DFT results

Compound  Symmetry  System  Method  Result
C15H9Br2NO3  P-1, triclinic  -  r2SCAN+rVV10  energy above hull 410 meV/atom; cohesive energy 5.13 eV/atom; density 1.98 g/cm³
Tl2Te2O5  P21/c  -  r2SCAN+rVV10  hole density of states mass 2.9 m_e; effective density of valence states at 300 K 1.3e+20 per cm³; distance to the next valence band 0.00 eV
Mg4Mo3WN8  Imm2  -1% biaxial strain in the (001) plane  DFT-r2SCAN  hole mass (harmonic mean over directions) 0.392 m_e; energy relative to the unstrained cell 3.944 meV/atom; mean in-plane stress, positive in tension -6.328 GPa
TaW7  R-3m, rhombohedral  -  DFT-r2SCAN  field gradient Vzz (Ta) 3.58 ×10²¹ V/m²; field gradient's asymmetry (Ta) 0.00; quadrupole coupling size (Ta) 274 MHz; highest NQR line (Ta) 58.8 MHz